We ran PET-OMat-S (machine-learned potential) on trigonal RbNaZn₂As₂ (P3̄m1, trigonal) and found that its conventional cell volume is 156.3 Å³ and its number of formula units Z is 1.

When orthorhombic Mn₃FeOs₄ (Amm2, orthorhombic) is calculated with DFT (r2SCAN), the conventional cell volume (Z = 2) is 211.8 Å³ and the volume per atom is 13.24 Å³.

We ran DFT-PBEsol on orthorhombic In₂GaN₂As (Imm2, orthorhombic) and found that its conventional cell volume (Z = 2) is 210.1 Å³ and its volume per atom is 17.51 Å³.

When NaCl-type tin antimonide is calculated with SevenNet-0 (machine-learned potential), the conventional cell volume is 238.8 Å³ and the number of atoms in the cell is 8.